At the DFT (r2SCAN) level, rhombohedral Y₃MgRh₈ (space group R3m) shows an yttrium 4d occupation number per atom of 2.0, an EF-referenced center of mass of the occupied Y 4d partial DOS of -2.56 eV, a rhodium 4d occupation number per atom of 8.3 and an EF-referenced center of mass of the occupied Rh 4d partial DOS of -2.55 eV.

According to hybrid DFT (HSE06), monoclinic Ca₂GeS₄ (space group P2₁/m) (-2.4% uniaxial deformation along [001]) has a lattice parameter a of 6.596 Å, a b of 6.717 Å, a unit-cell parameter c of 7.553 Å, a D_calc of 2.914 g/cc, an average nearest-neighbor distance ⟨dNN⟩ of 2.373 Å and a shortest center-to-vertex distance in the Ca coordination polyhedron of 2.825 Å. Measurements on unstrained Ca2GeS4 (orthorhombic, Pnma) find a density of 2.58 g/cm³.

At the DFT (PBEsol) level, trigonal ordered K₀.₅Na₀.₅GeAs (space group P3m1) (remark: without LO-TO splitting) shows a maximum zone-center phonon frequency (no LO-TO splitting) of 267 1/cm.

According to r²SCAN+U, LiMgWF6 (space group P-31c) has a me* (∥ ab) of 0.61 m0 and an effective electron mass in the c direction of 0.67 m0.

At the DFT (PBEsol) level, a neutral H interstitial in WMo3 (space group Pm-3n) (32-atom cell, W-rich) shows a formation enthalpy of 0.09 eV.

At the OFR2 level, rhombohedral Zr₄Ru₂NiGa (space group R3̄m) shows a D(E) averaged from about 0.2 eV below to about 0.2 eV above EF of 0.796 states/eV per atom.

According to DFT (r2SCAN), Mg2Au2Zn (space group Immm) has an ε2^inter(3 eV) of 6.4 and an ε2^inter(5 eV) of 3.6.

According to r²SCAN+rVV10, the P1̄ HfZrO₄(001) [baddeleyite (001)]/Pnma SrCO₃(101) interface has an interfacial work of separation of 1.02 J/m2, a shortest interfacial contact distance of 2.24 Å and an interface dipole of 2.27 eV.

According to r²SCAN+rVV10, monoclinic SrLaAgSe₃ (space group P2₁/m) has a compression modulus of 36 GPa.

According to r²SCAN shifted to the HSE06 gap, tetragonal Li₂GaBO₄ (space group I4̄) has an ordinary index no at 589 nm (E ⊥ c) of 1.70 and a n (E ∥ c, λ = 589 nm) of 1.72.

According to DFT (r2SCAN), tetragonal BaSrCa₂Pd (space group P4/mmm) has a closest Ca–Pd contact distance of 2.93 Å, a closest Ba–Pd contact distance of 3.09 Å and a closest Ba–Sr contact distance of 4.14 Å.

According to DFT (r2SCAN), Dy2HgO4 (space group C2/m) (remark: 4f levels left out) has a distance to the convex hull of 0.0 meV per atom, a D_calc of 9.48 g/cc and a spin-orbit-corrected formation energy per atom of -2.925 eV atom⁻¹.

At the DFT (r2SCAN) level, orthorhombic CaO₂ (space group Pna2₁) (remark: The zero-point shift is larger than 1.5 eV, far beyond any that we have tested, so it's doubtful) shows an orientationally averaged static dielectric constant ε(0) of 8.7, a mean energy ⟨ħω⟩ of the polar phonon modes of 57 meV and an average phonon energy of 42 meV.

According to BEEF-vdW, tetragonal NbZnNO (space group P4/nmm) has a volume per atom of 11.3 Å3/atom.

At the DFT (r2SCAN) level, orthorhombic TaNiGe (space group Pnma) shows a Ta 5d partial density of states at the Fermi level per eV per Ta atom of 0.69, a Ni 3d partial density of states at the Fermi level per eV per Ni atom of 0.50, a Ge 4s partial density of states at the Fermi level per eV per Ge atom of 0.007 and a Ge 4p partial density of states at the Fermi level per eV per Ge atom of 0.11.

According to DFT (r2SCAN), CaScPt2Ga2 (space group P-3m1) has an ε2^inter(3 eV) of 14 and an ε2^inter(5 eV) of 7.4.

At the hybrid DFT (HSE06) level, a Se substitutional in fibrous red P (space group P1̄) (Wyckoff site 2i, x = 0.29, y = 0.37, z = 0.33) shows a trap level Et − Ev (+/0) of 1.08 eV, a trap depth Ec − Et (+/0) of 1.26 eV, a trap level Et − Ev (0/-) of 1.83 eV and a trap depth Ec − Et (0/-) of 0.52 eV.

According to DFT (r2SCAN), trigonal Zr₂₅Te₄₈ (space group P3̄1m) has a G of 18 GPa and a tensile modulus of 43 GPa.

At the DFT (r2SCAN) level, ZnGa4Bi (space group C2/m) shows a Zn 3d partial density of states at the Fermi level per eV per Zn atom of 0.009, a Ga 4s partial density of states at the Fermi level per eV per Ga atom of 0.039, a Ga 4p partial density of states at the Fermi level per eV per Ga atom of 0.18, a Bi 6s partial density of states at the Fermi level per eV per Bi atom of 0.017 and a Bi 6p partial density of states at the Fermi level per eV per Bi atom of 0.24.

At the DFT (r2SCAN) level, hexagonal Ca₃La₃(BO₃)₅ (space group P6₃mc) (remark: signs depend on the cell's orientation) shows a piezoelectric coefficient d15 of 0.9 pC/N, a piezoelectric coefficient d31 of 0.3 pC/N and a piezoelectric coefficient d33 of -0.4 pC/N.

At the DFT (r2SCAN) level, tetragonal ordered Mg₀.₅Cd₀.₅SiAs₂ (space group I4̄) shows a C16 of -0.8 GPa.

According to hybrid DFT (HSE06), the half-Heusler TaCoSn(110) surface (slab thickness = 8.3 Å) has a surface electron affinity of 4.17 eV.

At the r²SCAN with HSE06 band edges level, a H interstitial defect in tetragonal SrS₃ (space group P4̄2₁m) (Δμ at the growth limit of lowest defect ΔHf) shows a ΔEf(q = +1) with the Fermi energy at the VBM of 0.59 eV, a ΔEf(q = 0) with the Fermi energy at the VBM of 1.71 eV and a ΔEf(q = -1) with the Fermi energy at the VBM of 2.88 eV.

At the HSE06 + spin-orbit coupling level, free carriers (electrons) in tetragonal Ag₂CuPSe₄ (space group I4̄) shows a highest power factor normalised by the relaxation time at 300 K with a Seebeck coefficient of magnitude no less than 100 microvolts per K of 1.4 ×10¹⁰ W/(m K² s) and a highest power factor normalised by the relaxation time at 600 K with a Seebeck coefficient of magnitude no less than 100 microvolts per K of 4.0 ×10¹⁰ W/(m K² s).